Calculated properties

When CsK2MnCl5 (I4/mcm) is calculated with r2SCAN+U+rVV10, the field gradient Vzz (Cs) is -4.84 ×10²¹ V/m², the field gradient's asymmetry (Cs) is 0.00, the quadrupole coupling size (Cs) is 0.402 MHz, the highest NQR line (Cs) is 0.086 MHz, the field gradient Vzz (K) is -1.48 ×10²¹ V/m² and the field gradient's asymmetry (K) is 0.21.